First-principles data

Compound; Symmetry; Method; Result
Sr4N2S; Pnma; r²SCAN; unit cell volume (28 atoms) 636.2 Å³
barium copper silicide (Ba3Cu3Si2); R-3m; r²SCAN; "unit cell volume (hexagonal axes) 594.2 Å³; number of formula units Z 3"
skutterudite RuSb3; -; r²SCAN; "unit cell volume 811.5 Å³; number of formula units Z 8"
Zr3SiO; Cmcm; r²SCAN; "unit cell volume (Z = 4) 329.9 Å³; volume per atom 16.49 Å³"
Zn2SnSiO6; R3; r2SCAN+D3(BJ)-ATM; "unit cell volume (hexagonal axes) 292.2 Å³; number of formula units Z 3"
barium thorium zirconium oxide (Ba2ThZrO6); P4/mbm; r²SCAN; unit cell volume (20 atoms) 330.0 Å³
strontium lanthanum iron oxide (Sr2LaFe3O9); P-3m1; PBEsol; "unit cell volume 164.4 Å³; number of formula units Z 1"
Al2PSb; R3m; PET-OMat-S (machine-learned potential); "unit cell volume (hexagonal axes) 303.3 Å³; number of atoms in the cell 12"
ordered HgSe0.5Te0.5; R-3m; SevenNet-0 (machine-learned potential); "unit cell volume (hexagonal axes) 321.4 Å³; number of atoms in the cell 12"
potassium sodium lead oxide (K2Na2PbO4); C2/m; HSE06; unit cell volume (18 atoms) 304.3 Å³
YRu2GeSi; I4mm; optB86b-vdW; "unit cell volume 171.2 Å³; number of formula units Z 2"
silver indium tungsten oxide (AgInW2O8); P2/c; r²SCAN; "unit cell volume (24 atoms) 302.4 Å³; volume per atom 12.60 Å³"
Ag2SbAlTe4; I-4; PBEsol+D3(BJ); "unit cell volume 508.9 Å³; number of atoms in the cell 16"
indium aluminum selenide (InAlSe3); Cc; r²SCAN; "unit cell volume 548.2 Å³; number of formula units Z 4; volume per atom 27.41 Å³"
strontium tin sulfide (SrSn2S3); P-3m1; PBEsol; "unit cell volume 150.4 Å³; number of formula units Z 1; volume per atom 25.06 Å³"
strontium silver fluoride (SrAg3F6); Cmmm; r²SCAN; "unit cell volume 337.0 Å³; number of formula units Z 2"
titanium chromium carbide (TiCrC2); R-3m; PET-OMAD-S (machine-learned potential); unit cell volume (hexagonal axes, Z = 3) 107.4 Å³
Pb2HgSeTe2; I4/mmm; PBEsol; unit cell volume (12 atoms) 365.6 Å³
SnPtS2Se2; Pm; PET-OMat-S+D3(BJ) (machine-learned potential); "unit cell volume 126.7 Å³; number of atoms in the cell 6"
Sc5SbTe5; C2/m; r2SCAN+rVV10; "unit cell volume 594.4 Å³; number of formula units Z 2; volume per atom 27.02 Å³"
MgCdSeS; P1; r2SCAN+rVV10; "unit cell volume 197.0 Å³; number of atoms in the cell 8"
lanthanum iridium lead hydride (LaIrPbH2); P63/mmc; r²SCAN; "unit cell volume 163.5 Å³; number of formula units Z 2; volume per atom 16.35 Å³"
cobalt bismuth telluride (CoBiTe); P2/m; PET-MAD-S 1.6 (machine-learned potential); "unit cell volume 133.8 Å³; number of atoms in the cell 6"
Pt6SbP; I4mm; PBE; "unit cell volume 265.4 Å³; number of atoms in the cell 16; volume per atom 16.59 Å³"
AuAgSn; Imm2; PBEsol; "unit cell volume (6 atoms) 125.1 Å³; volume per atom 20.85 Å³"
Ga2Al3P2Sb3; R3m; LDA; "unit cell volume (hexagonal axes) 739.3 Å³; number of formula units Z 3"
chalcopyrite AgAlSe2; -; PBE+D3; "unit cell volume 387.5 Å³; number of atoms in the cell 16"
Cs2Al2As2O7; Imm2; r2SCAN+rVV10; unit cell volume (Z = 2) 482.0 Å³
dysprosium zirconium nitride (DyZr2N3); P-3m1; PBEsol; "unit cell volume 74.38 Å³; number of formula units Z 1"
Mg-Cu-In compound Mg8CuIn2; Immm; r²SCAN; unit cell volume (22 atoms) 470.6 Å³
c-HfO2; -; LDA; "unit cell volume 124.1 Å³; number of atoms in the cell 12; volume per atom 10.34 Å³"
CsKO8Cl2; R-3m; r²SCAN; "unit cell volume (hexagonal axes) 610.0 Å³; number of atoms in the cell 36"